First-principles data

Within r²SCAN, Y6C4Te (space group Cmcm, no. 63) is found to have a volume of the conventional unit cell of 872.5 Å³ and a number of formula units Z of 4.

Ru4CdPb3O14 (space group R-3m, no. 166) was studied in r²SCAN+U, where its volume of the conventional unit cell (hexagonal axes, 66 atoms) equals 803.2 Å³.

Within PBE+D3(BJ), InSb3STe2Se3 (space group Cm, no. 8) is found to have a volume of the conventional unit cell (Z = 2) of 562.8 Å³.

portlandite CaH2O2 was studied in PBE+D3(BJ), where its volume of the conventional unit cell (5 atoms) equals 53.03 Å³ and its volume per atom equals 10.61 Å³.

Within r²SCAN, ordered W0.5Mo0.5 (space group Imma, no. 74) is found to have a volume of the conventional unit cell of 126.2 Å³, a number of atoms in the cell of 8 and a volume per atom of 15.78 Å³.

YAlGa (space group Cmcm) was studied in GGA-PBEsol, where its volume of the conventional unit cell (Z = 4) equals 243.0 Å³.

Within PW91, MgCd2Te3 (space group P3m1) is found to have a volume of the conventional unit cell of 210.9 Å³ and a number of formula units Z of 1.

Within SevenNet-l3i5 (machine-learned potential), Hg4MgSe2Te3 (space group I-4m2, no. 119) is found to have a volume of the conventional unit cell (20 atoms) of 680.7 Å³ and a volume per atom of 34.03 Å³.

Within LAK, GdIr2 (space group Fd-3m) is found to have a volume of the conventional unit cell of 446.9 Å³ and a number of atoms in the cell of 24.

BiSbTe (space group Pnma, no. 62) was studied in GGA-PBEsol, where its volume of the conventional unit cell equals 375.1 Å³ and its number of formula units Z equals 4.

Cr2InNa3O6 (space group C2/m, no. 12) was studied in r²SCAN+U, where its volume of the conventional unit cell (24 atoms) equals 262.8 Å³.

CuGePSe (space group Pca21, no. 29) was studied in r²SCAN, where its volume of the conventional unit cell equals 324.5 Å³ and its number of atoms in the cell equals 16.

cubic perovskite NbSrO3 (space group Pm-3m, no. 221) was studied in DFT-LDA, where its volume of the conventional unit cell equals 63.67 Å³, its number of formula units Z equals 1 and its volume per atom equals 12.73 Å³.

Ti3Ta2V4WO20 (space group Cmmm) was studied in r²SCAN+U, where its volume of the conventional unit cell equals 646.2 Å³, its number of formula units Z equals 2 and its volume per atom equals 10.77 Å³.

Within r²SCAN, Mo6Fe3NiN2 (space group P21) is found to have a volume of the conventional unit cell of 298.6 Å³ and a number of formula units Z of 2.

Within GGA-PBEsol, ordered AlP0.2Sb0.8 (space group R3m, no. 160) is found to have a volume of the conventional unit cell (hexagonal axes, 30 atoms) of 819.3 Å³.

Within DFT-LDA, CuNaTe (space group P4/nmm, no. 129) is found to have a volume of the conventional unit cell (Z = 2) of 126.4 Å³.

Within r²SCAN, SnO2 (space group Fd-3m, no. 227) is found to have a volume of the conventional unit cell of 680.6 Å³ and a number of formula units Z of 8.

Within vdW-DF2, In2ZnSe4 (space group R3m, no. 160) is found to have a volume of the conventional unit cell (hexagonal axes) of 632.9 Å³ and a number of formula units Z of 3.

Within r²SCAN, Ni2LaBaC4 (space group Amm2, no. 38) is found to have a volume of the conventional unit cell (Z = 2) of 237.3 Å³.

Within SevenNet-0 (machine-learned potential), rock-salt KCl (space group Fm-3m) is found to have a volume of the conventional unit cell (8 atoms) of 258.7 Å³.

Within r²SCAN, La2TiGe6 (space group Fm-3m) is found to have a volume of the conventional unit cell (Z = 4) of 748.8 Å³ and a volume per atom of 20.80 Å³.

PtGa3 (space group Pm-3n, no. 223) was studied in PET-OMAD-S (machine-learned potential), where its volume of the conventional unit cell equals 123.7 Å³ and its number of atoms in the cell equals 8.

ZnCu2I4 (space group P-42m, no. 111) was studied in GGA-PBEsol, where its volume of the conventional unit cell equals 207.8 Å³ and its number of atoms in the cell equals 7.

CaIrAl4Si2 (space group P4/mmm) was studied in DFT-LDA, where its volume of the conventional unit cell equals 139.3 Å³, its number of atoms in the cell equals 8 and its volume per atom equals 17.41 Å³.

GaHg2CuS4 (space group Cm, no. 8) was studied in HSE, where its volume of the conventional unit cell equals 371.5 Å³ and its number of atoms in the cell equals 16.

InNaSe2 (space group I-42d, no. 122) was studied in PET-MAD-S 1.6+D3(BJ) (machine-learned potential), where its volume of the conventional unit cell (Z = 4) equals 471.4 Å³.

Zn2CaSr (space group Pmc21, no. 26) was studied in r²SCAN, where its volume of the conventional unit cell equals 231.9 Å³ and its number of formula units Z equals 2.

Within GGA-PBE, InGaAlN3 (space group P21) is found to have a volume of the conventional unit cell of 152.7 Å³ and a number of atoms in the cell of 12.

SnCo2Fe2 (space group R-3m, no. 166) was studied in DFT-LDA, where its volume of the conventional unit cell (hexagonal axes) equals 180.4 Å³, its number of formula units Z equals 3 and its volume per atom equals 12.03 Å³.

Within MACE-MPA-0+D3(BJ) (machine-learned potential), Ga4Ca3Sr3P8 (space group C2, no. 5) is found to have a volume of the conventional unit cell of 827.0 Å³ and a number of formula units Z of 2.

Be2NaBO3F2 (space group R3, no. 146) was studied in r²SCAN, where its volume of the conventional unit cell (hexagonal axes) equals 225.2 Å³ and its number of formula units Z equals 3.